Simulation summary

[r2SCAN+rVV10] Ru3MoY2 (space group R-3m) (remark: the magnetic order is undecided): total spin moment per formula unit = 0.75 μB
[DFT (PBE)] TaCa2N3 (space group Cc): magnetic moment = 0.00 μB per formula unit
[PBEsol+SOC] SnVO4 (space group Cmmm): magnetic moment per formula unit = 1.00 μB
[DFT (r2SCAN)] NbTiBaKO6 (space group R3m): total spin moment = 0.00 μB/formula unit
[hybrid DFT (HSE06)] BaTiOF4 (space group Pbcm): magnetic moment = 0.00 μB per formula unit
[DFT (r2SCAN)] L12 triiron aluminide (space group Pm-3m): total magnetic moment = 7.20 μB per formula unit
[r2SCAN+rVV10] Pt2Sr2I (space group P6_3/mmc) (remark: the magnetic order is undecided): total magnetic moment per formula unit = 0.38 μB
[optPBE-vdW] CrVCl4I2 (space group C2/m) (remark: not the ground state): magnetic moment = 5.00 μB/formula unit
[r2SCAN+U+rVV10] Fe2NaCl8 (space group C2/m): total moment μ_tot = 0.00 μB per formula unit
[PBEsol+SOC] CuUSb2 (space group P4/nmm) (remark: another spin order may be lower): total spin moment = 1.85 μB/formula unit
[r2SCAN+rVV10] dichromium tritelluride (space group P6_3/mmc): magnetic moment = 6.07 μB per formula unit
[DFT (r2SCAN)] Al6Au2Pt (space group I4/mmm): net moment m per formula unit = 0.00 μB
[DFT (r2SCAN)] PtGe3 (space group Im-3): magnetic moment = 0.00 μB/formula unit
[DFT (r2SCAN)] SnSc2C MAX phase: net magnetic moment = 0.00 μB/formula unit
[DFT (r2SCAN)] Ba6Sb3O2 (space group I4/mmm): total moment μ_tot = 0.00 μB per formula unit
[BLYP] RhNiPd4 (space group Amm2) (remark: another spin order may be lower): total spin moment = 3.31 μB per formula unit
[r2SCAN+U] AuFeF6 (space group R-3): total magnetic moment = 3.00 μB/formula unit
[DFT (r2SCAN)] V2CoB6 (space group P6/mmm): magnetic moment = 0.00 μB/formula unit
[DFT (PBEsol)] WNi2B2 (space group C2/m): magnetic moment = 0.00 μB per formula unit
[r2SCAN+rVV10] PrC12Br2 (space group Pmm2) (remark: 4f moments left out): total magnetic moment = 0.00 μB per formula unit
[r2SCANh] Sn6Ge16IrTaO48 (space group P1): total spin moment per formula unit = 0.00 μB
[DFT (PBE)] Co4Fe3Ge (space group Im-3m): net magnetic moment = 14.4 μB per formula unit
[r2SCAN+rVV10] FeTeMoO6 (space group P21212) (remark: not the ground state): magnetic moment = 4.00 μB/formula unit
[r2SCAN+rVV10] Cd12Hg5GeSe6S12 (space group P1): magnetic moment per formula unit = 0.00 μB